DFT results

When LuTiO3Cl in C2/m is calculated with DFT-PBE, the conventional cell volume is 352.6 Å³, the number of atoms in the cell is 24 and the volume per atom is 14.69 Å³.